Q: What does r²SCAN give for PtNiCu₂ (space group P4/mmm)?
A: The unit-cell volume is 48.94 Å³ and the number of formula units Z is 1.

Q: What does optB86b-vdW give for La₄IrSe₃ (space group Cmmm)?
A: The volume of the unit cell is 445.6 Å³, the number of atoms in the cell is 16 and the volume per atom is 27.85 Å³.

Task: estimate the r²SCAN+rVV10 result for Bi₃O₄Br₂ (space group Cmmm).
Answer: cell volume V 661.3 Å³, number of formula units Z 4 and volume per atom 18.37 Å³

Task: estimate the GGA-PBE result for NiMn₂O₅ (space group P1̄).
Answer: unit cell volume 158.4 Å³ and number of formula units Z 2

Q: What does WC give for Ba₄SrO₅ (space group I4/m)?
A: The unit cell volume is 399.9 Å³ and the number of atoms in the cell is 20.

Q: What does GGA-PBEsol give for Ba₄SbAs₃O₁₄ (space group C2/m)?
A: The volume of the conventional unit cell is 591.1 Å³ and the number of formula units Z is 2.

Task: estimate the GGA-PBEsol result for TiZr₂Zn₃ (space group P4/mmm).
Answer: unit-cell volume 101.0 Å³ and number of formula units Z 1

Task: estimate the HSE result for Ca₅Bi₃O (space group Fmmm).
Answer: volume of the conventional unit cell (72 atoms) 2064 Å³

Task: estimate the SevenNet-0 (machine-learned potential) result for ZrGeO₄ (zirconium germanate) (space group Cmmm).
Answer: cell volume (Z = 2) 138.0 Å³ and volume per atom 11.50 Å³

Task: estimate the GGA-PBEsol result for AgGa4 (space group Ccce).
Answer: unit cell volume (Z = 4) 365.9 Å³

Q: What does LDA give for Sb₄S₃ (space group R3̄m) (remark: doubtful: it relaxed to a cell whose proportions differ from the given one's by over 8%)?
A: The cell volume V (hexagonal axes, Z = 3) is 521.7 Å³.

Q: What does r²SCAN+rVV10 give for KAgTeS₃ (space group P2₁/c)?
A: The unit cell volume (24 atoms) is 622.3 Å³.

Task: estimate the PET-OMAD-S (machine-learned potential) result for SnPbSi₂O₈ (space group Cmm2).
Answer: unit cell volume (24 atoms) 247.1 Å³ and volume per atom 10.30 Å³

Task: estimate the WC result for Ni₃AuSe (space group Pm3̄m).
Answer: unit cell volume (Z = 1) 77.08 Å³ and volume per atom 15.42 Å³

Q: What does r²SCAN give for Li₃Mg₄Al₂ (space group P3̄m1)?
A: The unit cell volume (Z = 1) is 171.5 Å³ and the volume per atom is 19.05 Å³.

Task: estimate the r²SCAN+U result for Na2FeAuF6 (space group I4/mmm).
Answer: unit-cell volume 326.6 Å³ and number of atoms in the cell 20

Q: What does r²SCAN give for InGaAlSb₃ (space group Cm)?
A: The volume of the conventional unit cell is 745.5 Å³, the number of atoms in the cell is 24 and the volume per atom is 31.06 Å³.

Q: What does rev-vdW-DF2 give for Sn₅C₄Ge (space group R3m)?
A: The cell volume (hexagonal axes) is 567.6 Å³, the number of formula units Z is 3 and the volume per atom is 18.92 Å³.

Q: What does r²SCAN give for La₂Mn₃ZnGe₄ (space group P4̄m2)?
A: The unit cell volume (10 atoms) is 196.9 Å³.

Q: What does r²SCAN+rVV10 give for KTaO3 (space group Cmcm)?
A: The unit cell volume is 393.7 Å³ and the number of atoms in the cell is 20.

Task: estimate the r²SCAN+D3(BJ) result for TiSn₂NbTe₈ (space group P3m1).
Answer: cell volume V (Z = 1) 358.9 Å³

Q: What does rev-vdW-DF2 give for LaCuOS (lanthanum copper oxysulfide) (space group P4/nmm)?
A: The volume of the unit cell (8 atoms) is 135.8 Å³.

Q: What does SevenNet-l3i5 (machine-learned potential) give for NiAgSn8 (space group C222)?
A: The unit cell volume is 502.5 Å³, the number of formula units Z is 2 and the volume per atom is 25.13 Å³.

Q: What does r²SCAN give for Pr₃BiO₄Br₄ (space group Pmm2)?
A: The cell volume V (Z = 1) is 264.5 Å³.

Q: What does GFN1-xTB (tight binding) give for WC-type ZrS (space group P-6m2)?
A: The volume of the conventional unit cell (Z = 1) is 39.77 Å³.

Task: estimate the GGA-PBEsol result for Ba₄YAsO₈ (space group Cmmm).
Answer: unit-cell volume (28 atoms) 443.5 Å³

Task: estimate the r²SCAN+rVV10 result for AgSbTeSe (space group R3m).
Answer: volume of the unit cell (hexagonal axes, Z = 3) 306.7 Å³ and volume per atom 25.56 Å³

Task: estimate the r²SCAN result for TiCoPo (space group F4̄3m).
Answer: cell volume V (Z = 4) 224.8 Å³ and volume per atom 18.73 Å³

Task: estimate the vdW-DF-C09 result for BrF3 (space group Cmc21) (remark: doubtful: it relaxed to a cell whose proportions differ from the given one's by over 8%).
Answer: conventional cell volume 236.1 Å³ and number of formula units Z 4

Q: What does r²SCAN give for Si₅O₄Se₆ (space group I4̄)?
A: The cell volume is 838.8 Å³, the number of atoms in the cell is 30 and the volume per atom is 27.96 Å³.

Task: estimate the r²SCAN+rVV10 result for Rb₄OTe (space group Cmcm).
Answer: cell volume 837.8 Å³, number of formula units Z 4 and volume per atom 34.91 Å³

Q: What does r²SCAN give for PtPd₂Mg (space group P4/mmm)?
A: The volume of the conventional unit cell is 60.77 Å³ and the number of formula units Z is 1.